When B2 AlCo (space group Pm-3m) is calculated with PBEsol, the unit-cell volume (Z = 1) is 22.47 Å³.

We ran MS-PBEl on Nb4Ag3 (space group P6/mmm) and found that its unit-cell volume (7 atoms) is 122.9 Å³.

When the gallium aluminum nitride Ga2AlN3 (space group Cm) is calculated with WC, the unit-cell volume (24 atoms) is 268.7 Å³ and the volume per atom is 11.19 Å³.

We ran r2SCAN on intermetallic RuPt2Au2 (space group R-3m) and found that its unit-cell volume (hexagonal axes) is 237.2 Å³, its number of formula units Z is 3 and its volume per atom is 15.81 Å³.